r²SCAN run on monoclinic Ag4Ge2S4TeSe (Cm, #8), biaxial ε∥ = -2%, (001) plane finished: distance from silver to the furthest atom in its first coordination sphere = 2.800 Å, lattice strain perpendicular to the (001) planes = 2.015 %